YCuMnTe3 (space group Cmcm), Fe_Mn center, 1 in 6; r²SCAN; average DOS within approximately ±0.4 eV of the Fermi level: 0.119 states/eV per atom; DOS spin polarization near E_F: -27.80 %; M_tot per cell: 28.93 Bohr magnetons; largest atomic spin magnetic moment: 4.399 Bohr magnetons
In6Se3S2 (space group C2/m), neutral V_Se center (6-fold site), 33-atom cell; HSE12s; average DOS within approximately ±0.4 eV of the Fermi level: 0.277 states/eV per atom
VRhAs (space group Pnma); HSE12s; average DOS within approximately ±0.4 eV of the Fermi level: 0.371 states/eV per atom; DOS spin polarization near E_F: -14.91 %; largest atomic spin magnetic moment: 2.287 Bohr magnetons
Ca2Ir2Ag (space group Immm); SCAN+rVV10; average DOS within approximately ±0.4 eV of the Fermi level: 0.434 states/eV per atom
Ca2Pt2Sn (space group C2/m); r²SCAN+D3(BJ); average DOS within approximately ±0.4 eV of the Fermi level: 0.434 states/eV per atom
orthorhombic lanthanum cuprate, +2% biaxial strain in the (001) plane, other dimensions held; r²SCAN; average DOS within approximately ±0.4 eV of the Fermi level: 0.143 states/eV per atom; E_strained − E_unstrained: 10.22 meV atom⁻¹; ⟨σ_∥⟩ (tension positive): 6.085 GPa
LaAuZnAs2 (space group P3m1), neutral As_Zn center, 45-atom cell; TASK; average DOS within approximately ±0.4 eV of the Fermi level: 0.135 states/eV per atom
CaPt3Cu2 (space group P6/mmm), neutral Ca_i center, 36-atom cell; HSE06; average DOS within approximately ±0.4 eV of the Fermi level: 0.282 states/eV per atom
FeSnPb (space group Ima2), spins ferromagnetic; r²SCAN+rVV10; average DOS within approximately ±0.4 eV of the Fermi level: 0.574 states/eV per atom; DOS spin polarization near E_F: -35.50 %; largest atomic spin magnetic moment: 2.943 Bohr magnetons
CoNi12Li3 (space group P4/mmm); PBEsol+SOC; average DOS within approximately ±0.4 eV of the Fermi level: 1.267 states/eV per atom; largest atomic spin magnetic moment: 1.699 Bohr magnetons; maximum absolute m_orb over all atomic sites: 0.071 Bohr magnetons
Ta3Pd (space group Pm-3n), neutral V_Ta center, 32-atom cell; HSE06; average DOS within approximately ±0.4 eV of the Fermi level: 0.602 states/eV per atom
Sn3Si5C3Ge5 (space group Pm), neutral C-on-Ge antisite (site 2 of 5), 32-atom cell; r²SCAN+SOC; average DOS within approximately ±0.4 eV of the Fermi level: 0.091 states/eV per atom
ordered PtS1.25Te0.75 (space group Pm), neutral S_i center, 24-atom cell; r²SCAN-L; average DOS within approximately ±0.4 eV of the Fermi level: 0.214 states/eV per atom
MnFe11Ir4 (space group Pm-3m), -1.6% biaxial strain in the (001) plane; PBEsol; average DOS within approximately ±0.4 eV of the Fermi level: 1.050 states/eV per atom; DOS spin polarization near E_F: 6.60 %; largest atomic spin magnetic moment: 2.532 Bohr magnetons; E_strained − E_unstrained: 5.182 meV atom⁻¹; ⟨σ_∥⟩ (tension positive): -3.873 GPa
bcc strontium, neutral V_Sr center, 32-atom cell; r²SCAN; average DOS within approximately ±0.4 eV of the Fermi level: 1.457 states/eV per atom
ZrMo2ReS8 (space group Pmm2), Bi_Mo center (site 2 of 2), 1 in 4; vdW-DF-cx; average DOS within approximately ±0.4 eV of the Fermi level: 0.399 states/eV per atom
Au2Pb2BiSb (space group P-4m2); HSE06 (remark: doubtful); average DOS within approximately ±0.4 eV of the Fermi level: 0.259 states/eV per atom
Mg2ZrNi9 (space group R-3m), Ta_Zr center, 1 in 4; vdW-DF2; average DOS within approximately ±0.4 eV of the Fermi level: 1.001 states/eV per atom
CaHfSb2 (space group R-3m); HSE06; average DOS within approximately ±0.4 eV of the Fermi level: 0.157 states/eV per atom
CaYPd6 (space group P4/mmm), Zr_Ca center, 1 in 4; HSE03; average DOS within approximately ±0.4 eV of the Fermi level: 0.411 states/eV per atom
Ti6Bi2As (space group P31m), neutral As-on-Bi antisite, 27-atom cell; TPSS; average DOS within approximately ±0.4 eV of the Fermi level: 0.961 states/eV per atom
ZrMnRh2 (space group P4/mmm), neutral V_Mn center, 32-atom cell; r²SCAN (remark: not the ground state); average DOS within approximately ±0.4 eV of the Fermi level: 0.307 states/eV per atom; DOS spin polarization near E_F: -15.10 %; M_tot per cell: 33.62 Bohr magnetons
Ti5Mo5Ge3Si3 (space group Cm), Mn_Ti center (next to 2 Ge, 2 Mo, 3 Si and 4 Ti), 1 in 10; r²SCAN; average DOS within approximately ±0.4 eV of the Fermi level: 0.526 states/eV per atom; DOS spin polarization near E_F: 4.00 %; M_tot per cell: 3.602 Bohr magnetons; largest atomic spin magnetic moment: 3.555 Bohr magnetons
Hf4ZrN4 (space group I4/m), W_Hf center, 1 in 16; r²SCAN; average DOS within approximately ±0.4 eV of the Fermi level: 0.374 states/eV per atom